## Ta4Ti2C3As3 (C2/c)
DFT-r2SCAN results
distance to the convex hull: 0.0 meV per atom
E_coh per atom: 6.90 eV per atom
density of states at the Fermi level: 0.22 per eV per atom
Sommerfeld constant without mass enhancement: 6.2 mJ/(mol K²)
ρ_calc: 10.8 g/cm³
ΔHf (incl. SOC): -0.843 eV per atom

## MnPdS2 (R-3m)
DFT-r2SCAN results
distance to the convex hull: 214 meV per atom
E_coh per atom: 3.89 eV per atom
density of states at the Fermi level: 0.30 per eV per atom
Sommerfeld constant without mass enhancement: 2.84 mJ/(mol K²)
ρ_calc: 5.29 g/cm³

## RhCu2Se4 (P2/m), (0 0 1) slab, d_slab = 11.4 Å
PBEsol+DMFT results
γ: 7.119 mJ/(mol K²)

## IrRuSrAs2 (I-4m2)
DFT-r2SCAN results
distance to the convex hull: 0.0 meV per atom
E_coh per atom: 4.96 eV per atom
density of states at the Fermi level: 0.36 per eV per atom
Sommerfeld constant without mass enhancement: 4.25 mJ/(mol K²)
ρ_calc: 8.73 g/cm³
ΔHf (incl. SOC): -0.753 eV per atom

## Ti4CO (P2/m)
PBEsol+DMFT results
γ: 17.880 mJ/(mol K²)

## FeC4O4·2H2O (R-3)
r²SCAN+U+rVV10 results
50 K vibrational entropy: 20 J/(mol K)
100 K vibrational entropy: 61 J/(mol K)
200 K vibrational entropy: 141 J/(mol K)
298 K vibrational entropy: 208 J/(mol K)
600 K vibrational entropy: 370 J/(mol K)
1000 K vibrational entropy: 519 J/(mol K)

## PdNiLaAs2 (I-4m2)
PBEsol+DMFT results
γ: 4.910 mJ/(mol K²)

## GaV (P2_1/m)
PBEsol+DMFT results
γ: 2.930 mJ/(mol K²)

## Rb3Ag4Cl9 (R-3m)
r²SCAN+rVV10 results
distance to the convex hull: 29 meV per atom
E_coh per atom: 2.97 eV per atom
density of states at the Fermi level: 0.24 per eV per atom
Sommerfeld constant without mass enhancement: 9.1 mJ/(mol K²)
ρ_calc: 3.99 g/cm³

## SnLa2N (Cccm)
r²SCAN+rVV10 results
distance to the convex hull: 136 meV per atom
E_coh per atom: 5.31 eV per atom
density of states at the Fermi level: 0.38 per eV per atom
Sommerfeld constant without mass enhancement: 3.56 mJ/(mol K²)
ρ_calc: 5.97 g/cm³
ΔHf (incl. SOC): -1.136 eV per atom

## Fe3RhPt4 (Pmma)
DFT-r2SCAN results
distance to the convex hull: 28 meV per atom
E_coh per atom: 5.55 eV per atom
density of states at the Fermi level: 0.61 per eV per atom
Sommerfeld constant without mass enhancement: 11.52 mJ/(mol K²)
ρ_calc: 15.47 g/cm³
ΔHf (incl. SOC): -0.268 eV per atom

## La2CrN3 (C2/c)
DFT-r2SCAN results
distance to the convex hull: 3 meV per atom
E_coh per atom: 5.59 eV per atom
density of states at the Fermi level: 0.27 per eV per atom
Sommerfeld constant without mass enhancement: 3.84 mJ/(mol K²)
ρ_calc: 6.75 g/cm³

## VTi3C4 (Pm-3m)
DFT-PBEsol results
average linear thermal expansion coefficient at room temperature: 6.318 10⁻⁶/K
heat-capacity-weighted average of the mode Grüneisen parameters at room temperature: 1.774
isobaric heat capacity Cp at room temperature: 139.76 J/(mol K)
S at 298.15 K: 103.28 J/(mol K)

## GaCoMg2Sr (P4/mmm)
DFT-r2SCAN results
distance to the convex hull: 147 meV per atom
E_coh per atom: 2.64 eV per atom
density of states at the Fermi level: 0.35 per eV per atom
Sommerfeld constant without mass enhancement: 4.15 mJ/(mol K²)
ρ_calc: 3.91 g/cm³

## NiHfP (P-6m2)
PBEsol+DMFT results
γ: 4.236 mJ/(mol K²)

## AlCuCoIr (F-43m)
PBEsol+DMFT results
γ: 19.908 mJ/(mol K²)

## L12 Tl3La
DFT-r2SCAN results
distance to the convex hull: 0.0 meV per atom
E_coh per atom: 2.97 eV per atom
density of states at the Fermi level: 0.54 per eV per atom
Sommerfeld constant without mass enhancement: 5.08 mJ/(mol K²)
ρ_calc: 10.86 g/cm³
ΔHf (incl. SOC): -0.473 eV per atom
experiment: formation enthalpy = -43.27 kcal/mol (AuCu3 type, 298 K, DTA)

## WVSe2Te2 (P-6m2)
PBEsol+DMFT results
γ: 22.614 mJ/(mol K²)

## Y2VRu5Si2 (P4/mbm)
DFT-r2SCAN results
distance to the convex hull: 8 meV per atom
E_coh per atom: 6.01 eV per atom
density of states at the Fermi level: 0.32 per eV per atom
Sommerfeld constant without mass enhancement: 7.4 mJ/(mol K²)
ρ_calc: 8.40 g/cm³

## AuVS2 (R-3m)
DFT-r2SCAN results
distance to the convex hull: 19 meV per atom
E_coh per atom: 4.32 eV per atom
density of states at the Fermi level: 0.15 per eV per atom
Sommerfeld constant without mass enhancement: 1.44 mJ/(mol K²)
ρ_calc: 6.84 g/cm³
ΔHf (incl. SOC): -0.807 eV per atom

## VTi3Mg2S8 (Cm)
DFT-r2SCAN results
distance to the convex hull: 57 meV per atom
E_coh per atom: 4.81 eV per atom
density of states at the Fermi level: 0.19 per eV per atom
Sommerfeld constant without mass enhancement: 6.3 mJ/(mol K²)
ρ_calc: 3.02 g/cm³

## CaO2 (C2/c)
DFT-r2SCAN results
average linear thermal expansion coefficient at room temperature: 11.23 10⁻⁶/K
heat-capacity-weighted average of the mode Grüneisen parameters at room temperature: 1.295
isobaric heat capacity Cp at room temperature: 60.48 J/(mol K)
S at 298.15 K: 59.34 J/(mol K)

## FeKCs2F6 double perovskite
r²SCAN+U results
heat capacity at 50 K and constant volume: 83 J/(mol K)
heat capacity at 100 K and constant volume: 145 J/(mol K)
heat capacity at 200 K and constant volume: 203 J/(mol K)
heat capacity at 298 K and constant volume: 225 J/(mol K)
heat capacity at 600 K and constant volume: 243 J/(mol K)
heat capacity at 1000 K and constant volume: 247 J/(mol K)

## Pt3Rh4Ni (I4/mmm)
DFT-r2SCAN results
distance to the convex hull: 33 meV per atom
E_coh per atom: 5.46 eV per atom
density of states at the Fermi level: 1.24 per eV per atom
Sommerfeld constant without mass enhancement: 23.28 mJ/(mol K²)
ρ_calc: 15.6 g/cm³
ΔHf (incl. SOC): -0.030 eV per atom

## PaNiBa2O6 (Fm-3m)
r²SCAN+U results
distance to the convex hull: 20 meV per atom
density of states at the Fermi level: 0.18 per eV per atom
Sommerfeld constant without mass enhancement: 4.3 mJ/(mol K²)
ρ_calc: 7.56 g/cm³
ΔHf (incl. SOC): -2.975 eV per atom

## Al6Ga5Y3 (Pmmn)
DFT-r2SCAN results
distance to the convex hull: 26 meV per atom
E_coh per atom: 3.89 eV per atom
density of states at the Fermi level: 0.20 per eV per atom
Sommerfeld constant without mass enhancement: 6.6 mJ/(mol K²)
ρ_calc: 4.88 g/cm³

## IrSc3B7 (Cmcm)
DFT-r2SCAN results
distance to the convex hull: 51 meV per atom
E_coh per atom: 6.49 eV per atom
density of states at the Fermi level: 0.22 per eV per atom
Sommerfeld constant without mass enhancement: 5.7 mJ/(mol K²)
ρ_calc: 5.97 g/cm³
ΔHf (incl. SOC): -0.803 eV per atom

## TiMnSb (P4/nmm)
PBEsol+DMFT results
γ: 5.148 mJ/(mol K²)

## GeIrSe (P21/c), temperature: 300
self-consistent phonons (a learned potential corrected by r²SCAN+rVV10, on DFT's structure as the potential relaxed it when warm) results
S_vib (300 K, SCPH, r2SCAN-corrected MLIP): 89.7 J/(mol K)
lowest temperature of dynamical stability from SCPH with an r2SCAN-corrected MLIP: 0.0 K
anharmonicity measure σ^A at room temperature without zero-point motion (SCPH, r2SCAN-corrected potential): 0.13

## 3R-NbS2 (R3m)
PBEsol+DMFT results
γ: 7.401 mJ/(mol K²)
experiment: NbS2 (2H, P63/mmc): Sommerfeld coefficient = 18 mJ/(mol K²) (approximate value)

## cubic Laves phase Ni2Ca
r²SCAN, quasi-harmonic to first order, at constant pressure, with the electrons' part, if any results
r2SCAN-calculated heat capacity Cp at room temperature: 73.8 J/(mol K)

## amorphous gallium-germanium-selenium (28 at.% Ga, 28 at.% Ge and 44 at.% Se)
r²SCAN+rVV10 results
remark: a learned potential made the glass
lattice vibrational entropy at room temperature: 4.52 k_B per atom
vibrational zero-point energy: 28.4 meV per atom